First-principles data

## Ag3Al5 in Cm, no. 8, biaxially strained by +2% in the (001) plane, cell otherwise fixed
DFT-r2SCAN results
mean distance to the nearest neighbour: 2.778 Å
shortest distance from Ag to its first shell of neighbours: 2.745 Å
longest distance from Ag to its first shell of neighbours: 2.985 Å

## Ti2VNi3 in R-3m, +2% uniaxial strain along [1-100], other dimensions held
DFT-r2SCAN results
mean distance to the nearest neighbour: 2.496 Å
shortest distance from Ni to its first shell of neighbours: 2.375 Å
longest distance from Ni to its first shell of neighbours: 2.448 Å

## TiMoVO6 (100) in P42nm, no. 102, film thickness 7.0 Å
DFT-r2SCAN results
mean distance to the nearest neighbour: 1.860 Å
distance between the film's outermost nuclei: 6.894 Å
shortest distance between two atoms: 1.794 Å

## Zr3Pd4As4 in I-42m, on the lattice of Zr3Pd4Sb4
DFT-r2SCAN results
mean distance to the nearest neighbour: 2.689 Å
mean distance from the As site to its 4 nearest neighbours: 2.738 Å

## Sc2InGaN4 in Cmmm, +3.6% biaxial strain in the (100) plane, other dimensions held
DFT-r2SCAN results
mean distance to the nearest neighbour: 2.242 Å
shortest distance from Sc to its first shell of neighbours: 2.274 Å
longest distance from Sc to its first shell of neighbours: 2.358 Å

## Rh2AuGe in Fm-3m, no. 225, constrained to the Rh2CuGe lattice
DFT-r2SCAN results
mean distance to the nearest neighbour: 2.569 Å
mean distance from the Au site to its 8 nearest neighbours: 2.569 Å

## ordered ScTe0.5S0.5 in R3m, no. 160, biaxially strained by +2% in the (11-20) plane, cell otherwise fixed
DFT-r2SCAN results
mean distance to the nearest neighbour: 2.703 Å
shortest distance from S to its first shell of neighbours: 2.591 Å
longest distance from S to its first shell of neighbours: 2.676 Å

## Y2Se3 in R-3c, no. 167, constrained to the Sc2Se3 lattice
DFT-r2SCAN results
mean distance to the nearest neighbour: 2.658 Å
mean distance from the Y site to its 6 nearest neighbours: 2.711 Å

## HfGeS in P4/nmm, (100) surface, 7.2 Å film
DFT-PBEsol results
mean distance to the nearest neighbour: 2.543 Å
distance between the film's outermost nuclei: 5.747 Å
shortest distance between two atoms: 2.494 Å

## FeCo4Ni2 in R3m, no. 160, biaxially strained by -1.5% in the (0001) plane, cell otherwise fixed
DFT-PBEsol results
mean distance to the nearest neighbour: 2.413 Å
shortest distance from Ni to its first shell of neighbours: 2.413 Å
longest distance from Ni to its first shell of neighbours: 2.452 Å

## TiMoAl2 (010) in Imm2, no. 44, film thickness 12.6 Å
DFT-r2SCAN results
mean distance to the nearest neighbour: 2.673 Å
distance between the film's outermost nuclei: 10.69 Å
shortest distance between two atoms: 2.591 Å

## HfVO4 (001) in P21/c, no. 14, film thickness 14.6 Å
DFT-r2SCAN results
mean distance to the nearest neighbour: 1.895 Å
distance between the film's outermost nuclei: 14.42 Å
shortest distance between two atoms: 1.693 Å

## MnBeSe2 in I-42d, no. 122, constrained to the MgBeSe2 lattice
DFT-r2SCAN results
mean distance to the nearest neighbour: 2.339 Å
mean distance from the Mn site to its 4 nearest neighbours: 2.555 Å

## Ni12AlSb3 in P4/mmm, on the lattice of Ni12AlAs3
DFT-r2SCAN results
mean distance to the nearest neighbour: 2.475 Å
mean distance from the Sb site to its 12 nearest neighbours: 2.523 Å

## InS in Pnnm, no. 58, biaxially strained by -4.5% in the (010) plane, cell otherwise fixed
DFT-r2SCAN results
mean distance to the nearest neighbour: 2.516 Å
shortest distance from S to its first shell of neighbours: 2.516 Å
longest distance from S to its first shell of neighbours: 2.544 Å

## Mo4InC2As in P-6m2, on the lattice of V4InC2As
DFT-r2SCAN results
mean distance to the nearest neighbour: 2.218 Å
mean distance from the Mo site to its 3 nearest neighbours: 2.074 Å

## Ga2SeTe2 in R-3m, no. 166, constrained to the Sb2SeTe2 lattice
rVV10 results
mean distance to the nearest neighbour: 2.875 Å
mean distance from the Ga site to its 6 nearest neighbours: 2.945 Å

## Mn4AlSnC2 (11-20) in P-6m2, no. 187, film thickness 5.9 Å
DFT-PBEsol results
remark: not the ground state
mean distance to the nearest neighbour: 2.077 Å
distance between the film's outermost nuclei: 5.308 Å
shortest distance between two atoms: 1.861 Å

## LuAuO2 in P63/mmc, no. 194, constrained to the ScAuO2 lattice
DFT-HSE06 results
remark: doubtful: two programs disagree under PBEsol
mean distance to the nearest neighbour: 2.021 Å

## CrMn2Pt in Fm-3m, no. 225, constrained to the CrMn2Co lattice
DFT-r2SCAN results
remark: doubtful
mean distance to the nearest neighbour: 2.547 Å
mean distance from the Pt site to its 8 nearest neighbours: 2.547 Å

## AA-stacked graphite (C), isolated sheet, 2-layer-thick film
r²SCAN+rVV10 results
mean distance to the nearest neighbour: 1.419 Å
height between the outermost atoms: 3.601 Å
mean spacing of the layers: 3.601 Å

## Ta3WAl12 in Immm, no. 71, biaxially strained by +3% in the (001) plane, cell otherwise fixed
DFT-r2SCAN results
mean distance to the nearest neighbour: 2.700 Å
shortest distance from Al to its first shell of neighbours: 2.680 Å
longest distance from Al to its first shell of neighbours: 2.929 Å

## FeCoMnNi in P2/m, on the lattice of FeCoPtNi
DFT-PBEsol results
mean distance to the nearest neighbour: 2.540 Å
mean distance from the Mn site to its 12 nearest neighbours: 2.570 Å

## BaNbB4 in P6/mmm, on the lattice of CaNbB4
DFT-PBEsol results
mean distance to the nearest neighbour: 2.054 Å
mean distance from the Ba site to its 12 nearest neighbours: 2.830 Å